{"formula": "Ba1 F6 Pd1 Rb1", "sg": "Imma, orthorhombic", "xc": "r²SCAN", "unit cell volume [Å³]": 688.3, "number of atoms in the cell": 36}